Simulation summary

AgCdSn in I4mm was studied in r2SCAN+SOC, where its unit-cell volume equals 131.3 Å³ and its number of atoms in the cell equals 6. Within r2SCAN+rVV10, BaMgTe2O7 in Ama2 is found to have a unit-cell volume of 612.0 Å³ and a number of formula units Z of 4. Within HISS, Sc2Zn3Al in Cm is found to have a unit-cell volume (Z = 2) of 213.2 Å³ and a volume per atom of 17.77 Å³. Ra2ZnSeO6 in Fm-3m was studied in DFT-PBEsol, where its unit-cell volume equals 530.2 Å³, its number of atoms in the cell equals 40 and its volume per atom equals 13.25 Å³. IrBeB3 in Pmn21 was studied in DFT-HSE06, where its unit-cell volume equals 81.60 Å³, its number of atoms in the cell equals 10 and its volume per atom equals 8.160 Å³. YLuBiSbO8 in C2 was studied in DFT-r2SCAN, where its unit-cell volume (24 atoms) equals 301.8 Å³. Within PBE+D3(BJ), Ga2B3N4P in R3m is found to have a unit-cell volume (hexagonal axes, 30 atoms) of 274.0 Å³ and a volume per atom of 9.134 Å³. BiCuSc2Mo6O24 in P2_1 was studied in DFT-r2SCAN, where its unit-cell volume (68 atoms) equals 1124 Å³. Within r2SCAN+rVV10, Ga2SbP in Pna2_1 is found to have a unit-cell volume (16 atoms) of 381.6 Å³ and a volume per atom of 23.85 Å³. Within DFT-r2SCAN, ZrO2 in P4_2/nmc is found to have a unit-cell volume of 67.80 Å³ and a number of formula units Z of 2. Within DFT-PBEsol, Cu4Si2Te5S in Cm is found to have a unit-cell volume of 572.0 Å³ and a number of atoms in the cell of 24. SnSb in I4mm was studied in DFT-r2SCAN, where its unit-cell volume (Z = 2) equals 121.6 Å³.